DFT results

Al3O7P in R3m; r2SCAN meta-GGA; single-axis rms displacement u_rms (Al, 298 K): 0.060 Å; single-axis rms displacement u_rms (P, 298 K): 0.058 Å; single-axis rms displacement u_rms (O, 298 K): 0.079 Å
BeAlSiO4(OH) in P21/c; vdW-DF-cx; isotropic shear modulus: 92.2 GPa; isotropic modulus of elasticity E: 228 GPa; Poisson coefficient ν in the isotropic approximation: 0.237; C11: 274 GPa; C12: 81.1 GPa; C13: 96.7 GPa
Zn5Ir6Ti in Cmmm; r2SCAN meta-GGA; Ti 3d PDOS per atom integrated over occupied states: 2.8; EF-referenced center of mass of the occupied Ti 3d partial DOS: -2.90 eV; Ir 5d PDOS per atom integrated over occupied states: 8.3; EF-referenced center of mass of the occupied Ir 5d partial DOS: -2.55 eV; Zn 3d PDOS per atom integrated over occupied states: 9.9; EF-referenced center of mass of the occupied Zn 3d partial DOS: -6.91 eV
TaTi2, (10-11) slab, ca. 9 Å thick, outermost titanium exchanged for hafnium; HSE06 hybrid DFT; vacuum work function: 4.57 eV
Cd3MgSe2Te2 in Cmm2; DFT (PBEsol); transverse acoustic velocity vT in polycrystalline form: 1.639 km/s; θD from the mean sound velocity: 175.5 K
HgCu2GeSe3S in Cm; r2SCAN meta-GGA; density: 6.22 g/cm^3; energy above the lowest-energy combination of other phases: 11 meV atom⁻¹; cohesive energy: 3.15 eV atom⁻¹; DOS(EF): 0.00 per eV per atom
RhFeLaP2 in I-4m2; r2SCAN meta-GGA; Vzz(La): -2.37 ×10²¹ V/m²; lanthanum electric field gradient (EFG) asymmetry parameter: 0.11; magnitude of e²qQ/h at the La site: 11.8 MHz; highest nuclear quadrupole resonance frequency of lanthanum: 2.53 MHz; Vzz(Fe): 4.21 ×10²¹ V/m²; iron electric field gradient (EFG) asymmetry parameter: 0.10
TiIrCuAl5 in P3m1, +1% biaxial strain in the (0001) plane; DFT-LDA; density of electronic states g(E) within roughly 0.2 eV on either side of the Fermi level: 0.464 states/eV per atom
KNaLaAgB2O6 in P2_1/c, temperature: 300; Boltzmann equation in r2SCAN; orientation-averaged phonon thermal conductivity at 300 K from r²SCAN Boltzmann transport calculations: 0.86 W m⁻¹ K⁻¹; 300 K lattice thermal conductivity (LTC) in the lowest-κ direction from r2SCAN Boltzmann transport calculations: 0.83 W m⁻¹ K⁻¹; lattice thermal conductivity anisotropy ratio κ_max/κ_min at 300 K (BTE, r2SCAN): 1.05; mean phonon Γ/ω at 300 K (r2SCAN BTE): 5.16 %; relative coherence contribution to the lattice thermal conductivity at 300 K (BTE, r2SCAN): 47.72 %
hexagonal CdLiBO3; r2SCAN meta-GGA (remark: signs depend on the cell's orientation); e11: 0.04 C/m²; e22: -0.51 C/m²
ordered CsSe0.5S0.5 in P2_1/c; r2SCAN+rVV10; Vzz(Se): 64.8 ×10²¹ V/m²; selenium electric field gradient (EFG) asymmetry parameter: 0.07; Vzz(S): 23.6 ×10²¹ V/m²; sulfur electric field gradient (EFG) asymmetry parameter: 0.07; magnitude of e²qQ/h at the S site: 39.5 MHz; highest nuclear quadrupole resonance frequency of sulfur: 19.8 MHz
In2PdSc6 in P-62m; r2SCAN meta-GGA; density of states at the Fermi energy: 0.67 per eV per atom
Ir9Y2Sr in R-3m; r2SCAN meta-GGA; lightness (L*): 84; CIE a*: 0.00; CIELAB yellow-blue coordinate b*: 4; colour coordinate C* (CIELAB): 4
Ca3Ru4Ge4 in I-43m; r2SCAN meta-GGA; G-modulus: 46.5 GPa; Young's modulus E: 123 GPa; transverse contraction ratio: 0.32; density: 6.27 g/cm^3; K: 117 GPa; AU: 0.09
LaFe4B in P6/mmm; r2SCAN meta-GGA; net magnetization: 1.44 μB per atom
AuPt2Sc3 in P4/mmm; r2SCAN meta-GGA; energy width ΔE of the hyperbolic window: 0.00 eV; avg. Im ε_inter for λ from 800 to 2500 nm: 16
K2LiLuAs2 in Ibam; r2SCAN+rVV10; Vzz(K): -0.91 ×10²¹ V/m²; potassium electric field gradient (EFG) asymmetry parameter: 0.01; magnitude of e²qQ/h at the K site: 1.33 MHz; highest nuclear quadrupole resonance frequency of potassium: 0.664 MHz; Vzz(Li): 0.082 ×10²¹ V/m²; lithium electric field gradient (EFG) asymmetry parameter: 0.38
Au2GeBi in Pmmn; r2SCAN meta-GGA; Vzz(Ge): -1.00 ×10²¹ V/m²; germanium electric field gradient (EFG) asymmetry parameter: 0.55; magnitude of e²qQ/h at the Ge site: 4.75 MHz; highest nuclear quadrupole resonance frequency of germanium: 0.772 MHz; Vzz(Bi): 9.90 ×10²¹ V/m²; bismuth electric field gradient (EFG) asymmetry parameter: 0.66
Pb2SiO4 in P-1, valence-band holes; HSE06+SOC; thermoelectric power (TEP) at 900 K with doping of 1e+18 per cubic centimetre: 711 μV K⁻¹; thermoelectric power (TEP) at 900 K with doping of 1e+19 per cubic centimetre: 513 μV K⁻¹; thermoelectric power (TEP) at 900 K with doping of 1e+20 per cubic centimetre: 315 μV K⁻¹; thermoelectric power (TEP) at 900 K with doping of 1e+21 per cubic centimetre: 121 μV K⁻¹
copper gallium diselenide (110)/RbSmO2 (10-14) interface; r2SCAN+rVV10 with HSE06 band edges (remark: 4f levels left out); valence band lineup (CuGaSe2 measured from RbSmO2): 1.18 eV; conduction band lineup (CuGaSe2 measured from RbSmO2): -2.34 eV
Cu3Au (110) deposited on hafnium trisulfide (001); r2SCAN+rVV10; shortest interatomic distance across the interface: 2.23 Å; interface dipole Δ: -0.88 eV
GeSc2S2Te2 in Imm2, uniaxially strained by +1.5% along [010]; PET-MAD-S 1.6 (machine-learned potential); average volume per atom: 25.5 Å³ per atom
Sr3P4 in Fdd2; HSE06+SOC; ratio of a-axis electrical conductivity to relaxation time at 900 K without doping: 0.0012 ×10¹⁸ per Ω m s; relaxation-time-normalized electrical conductivity of the undoped crystal parallel to the b axis at 900 K: 0.0015 ×10¹⁸ per Ω m s; intrinsic electrical conductivity in the c direction divided by the relaxation time at 900 K: 0.0014 ×10¹⁸ per Ω m s
Pd3Mn in Fm-3m; r2SCAN meta-GGA; ħω_p: 2.76 eV; root-mean-square Fermi velocity: 3.98 ×10⁵ m/s; resistivity–mean free path product (ρλ): 29.9 ×10⁻¹⁶ Ω m²